Compound & Symmetry & Case & Theory & Frequency at which the normalised accumulated lattice thermal conductivity for 100 nm crystallites reaches 50% [cm-1] & Frequency at which the normalised accumulated lattice thermal conductivity for 100 nm crystallites reaches 90% [cm-1] \\
\hline
Ca6ZrSe8 & Fm-3m & 300 K & r2SCAN+rVV10 & 79 & 170 \\
PbMgO3 & R3c & at 300 K & r2SCAN & 77 & 255 \\